Computed values

At the DFT (r2SCAN) level, iodide sodalite (Na4Al3Si3O12I) (at 600 K) shows a lattice contribution to the thermal conductivity of 1.6 W/(m·K), a lattice thermal conductivity κ_pure of isotopically pure material of 1.6 W/(m·K), a κ_L at 100 nm grain size of 1.4 W/(m·K), a lattice thermal diffusivity (D_lat) of 0.68 mm²/s, a ρc_v of 2.30 MJ/(m³ K) and a heat-capacity-weighted anharmonic phonon linewidth as a percentage of frequency of 6.3.
At the r²SCAN+rVV10 level, FeOCl-type titanium nitride bromide (at 300 K) shows a κ_L along a of 18 W/(m·K), a κ_L along b of 12 W/(m·K) and a lattice part of the thermal conductivity along c of 1.3 W/(m·K).